DFT results

Q: What does r2SCAN meta-GGA give for ZrCoGe2 in P4/nmm?
A: The net moment is 0.00 μB per formula unit.